DFT results

Within r2SCAN+rVV10, tetragonal LaSn2Bi intermetallic (space group #123) is found to have a width of the hyperbolic region of 0.00 eV and a mean imaginary part of the interband dielectric function from 800 to 2500 nm of 39.
Within DFT (r2SCAN), rhombohedral FePt2Au intermetallic (space group #166) is found to have a width of the hyperbolic region of 0.00 eV and a mean imaginary part of the interband dielectric function from 800 to 2500 nm of 50.